Cr4MgGa [No. 129] | PBEsol (remark: not the ground state; doubtful) | calculated bandgap energy: 0.0 eV
La3CoPt [No. 14] | r2SCAN | 5d orbital population per La atom (occupied states): 2.3 | occupied La 5d band centre relative to E_F: -1.92 eV | 4f orbital population per La atom (occupied states): 0.2 | occupied La 4f band centre relative to E_F: -1.67 eV | 3d orbital population per Co atom (occupied states): 7.9 | occupied Co 3d band centre relative to E_F: -1.60 eV
F-43m CdS(110) with an I-42d CdSnAs2(110) overlayer | r2SCAN+rVV10 | work of separation: 1.16 J/m² | distance between the closest film and substrate atoms: 2.53 Å | interface dipole barrier: -0.26 eV
Ag3BiSe4 [No. 215] | PBEsol (remark: without LO-TO splitting) | highest-frequency Γ mode without LO–TO splitting: 174 cm⁻¹
CuCd2AlS4 [No. 82] | a fit to the RPA's screening (on r2SCAN's bands) | range-separation parameter of the model dielectric function: 1.25 Å⁻¹
stack with a mixed oxide of boron (50%) and molybdenum (50%) between amorphous SiO2 and amorphous HfO2 | r2SCAN (remark: a learned potential made the glass) | threshold voltage shift: -0.224 V | thickness increase: 3.35 Å | formation energy per cation from the crystalline oxide: -0.076 eV
α-quartz GeO2 [P3121] | r2SCAN (remark: signs depend on the cell's orientation) | SHG tensor component d11: 1.63 pm/V
Sc2AsTe [No. 194], -3% isotropic strain within the (0001) plane | optB88-vdW | lowest ω_opt(Γ) (< 0 if imaginary): 83.17 cm⁻¹
Y2Cu3Si [No. 166] | PET-OMat-S (machine-learned potential) | ΔE_f: -0.3 eV/atom
Ti4RhCu [No. 65] | r2SCAN | ρ × λ (worst axis): 22.0 ×10⁻¹⁶ Ω m²
Co2C (dicobalt carbide) [No. 58], uniaxial [100] strain of +1.2% | HSE06 | lowest ω_opt(Γ) (< 0 if imaginary): 136.1 cm⁻¹
CSi7 [No. 146] | r2SCAN | crystal density: 2.730 g/cm3 | mean NN distance: 2.092 Å | lattice constant a: 8.827 Å | lattice constant c: 5.642 Å | average distance from the C site to its 4 nearest neighbors: 1.981 Å
CaBePF [No. 129] | r2SCAN | minimum Be–P interatomic distance: 2.24 Å | minimum Ca–F interatomic distance: 2.30 Å
ordered Cd0.5Zn0.5Se [No. 8], N-for-Se substitution, Wyckoff position 2a at (0.67, 0, 0.53), chemical potentials most favourable to the defect | r2SCAN+rVV10 with HSE06 band edges | defect formation energy at the valence band maximum (q = +1): 3.68 eV | defect formation energy at the valence band maximum (q = 0): 3.11 eV | defect formation energy at the valence band maximum (q = -1): 3.19 eV
Re4Si7 [No. 8], positive charge carriers (holes) | r2SCAN with spin–orbit coupling (remark: The undoped crystal's own electrons and holes change the coefficient by 10 μV/K or more up to 10¹⁹ per cm³ at 300 K, up to 10²⁰ at 600 K and up to 10²⁰ at 900 K, and the second set's often at heavier doping and lower temperature too. Those values, of which some even have their sign reversed, hang on the overlap, and on giving electrons and holes the same relaxation time. HSE06 gives these bands a gap of 0.25 eV) | highest power factor normalised by the relaxation time at 300 K: 6.1 ×10¹⁰ W/(m K² s) | highest power factor normalised by the relaxation time at 600 K: 9.8 ×10¹⁰ W/(m K² s) | highest power factor normalised by the relaxation time at 900 K: 11 ×10¹⁰ W/(m K² s)
RhPd2Ag [No. 123] | r2SCAN | magnetic moment on the rhodium atom: 1.27 μ_B | magnetic moment on the palladium atom: 0.37 μ_B
CaPt4Si2 [No. 136] | r2SCAN | average interband dielectric loss factor ε″ over the 800–2500 nm band: 30
ZrRh6Si4 [P-6m2] | r2SCAN | average interband dielectric loss factor ε″ over the 800–2500 nm band: 29
CaScZn2 [No. 123] | r2SCAN | partial DOS of Ca 3d states at E_F per eV and Ca atom: 0.50 | partial DOS of Sc 3d states at E_F per eV and Sc atom: 1.02 | partial DOS of Zn 3d states at E_F per eV and Zn atom: 0.010
InSeI [P3m1] | HSE06 | calculated bandgap energy: 2.1 eV
fcc gold, uniaxial [110] strain of +2% | AM05 (remark: doubtful) | strain energy E_s: 1.453 meV atom⁻¹
Rh7Co [No. 139] | LDA | density of electronic states g(E) within roughly 0.4 eV on either side of the Fermi level: 1.350 states/eV per atom | maximum local spin moment: 1.482 μ_B
Ag4AsSe4Cl [No. 4] | r2SCAN | net spin moment: 0.0 μB per atom
BiCuNi2O4 [No. 11], spin polarisation off | r2SCAN+rVV10 | crystal density: 8.11 g/cm3 | crystal binding energy relative to isolated atoms: 4.45 eV/atom | total density of states (TDOS) at E_F: 0.227 per eV per atom
Pn-3m Ag2O(110) with a C2/m CuAl(001) overlayer | r2SCAN+rVV10 | shortest nearest-neighbor distance across the interface: 1.75 Å | potential step due to the interface dipole: -0.392 eV
La2Pd4Ge3P [P-4m2] | r2SCAN | dip position in the reflection spectrum: 400 nm | reflectance at the dip: 35 %
SnTeSe [No. 31] | r2SCAN | ΔE_f: -0.1 eV/atom
Zr2Ti2C3 [No. 12] | r2SCAN | 11 component of the elastic stiffness tensor in Voigt notation: 343 GPa | 12 component of the elastic stiffness tensor in Voigt notation: 101 GPa | 13 component of the elastic stiffness tensor in Voigt notation: 92.8 GPa | 22 component of the elastic stiffness tensor in Voigt notation: 411 GPa | 23 component of the elastic stiffness tensor in Voigt notation: 84.6 GPa | 33 component of the elastic stiffness tensor in Voigt notation: 366 GPa
NaScAg2Cl6 [No. 146] | r2SCAN+D3(BJ)-ATM | one-third of the trace of the high-frequency dielectric tensor: 3.424 | zero-frequency electronic refractive index (directional average): 1.850 | double refraction (n_e − n_o): -0.040
BaAl2Se4 [Cccm] | r2SCAN+rVV10 | energy separation between the two highest valence bands: 0.00 eV
YbGa2 [No. 194] | r2SCAN with spin–orbit coupling (remark: The undoped crystal's own electrons and holes change the coefficient by 10 μV/K or more up to 10²¹ per cm³ at 300 K, up to 10²¹ at 600 K and up to 10²¹ at 900 K, and the second set's often at heavier doping and lower temperature too. Those values, of which some even have their sign reversed, hang on the overlap, and on giving electrons and holes the same relaxation time. r2SCAN can close a real gap) | S_a (undoped, 300 K): -62 μV K⁻¹ | S_a (undoped, 600 K): -74 μV K⁻¹ | S_a (undoped, 900 K): -72 μV K⁻¹ | undoped c-axis Seebeck coefficient at 300 K: -38 μV K⁻¹ | undoped c-axis Seebeck coefficient at 600 K: -58 μV K⁻¹ | undoped c-axis Seebeck coefficient at 900 K: -71 μV K⁻¹
CsPN2 [No. 227] | PBEsol | VRH Poisson's ratio: 0.205 | polycrystalline P-wave velocity: 7.691 km/s | transverse acoustic velocity v_T in polycrystalline form: 4.683 km/s | Debye temperature derived from elastic moduli: 643.7 K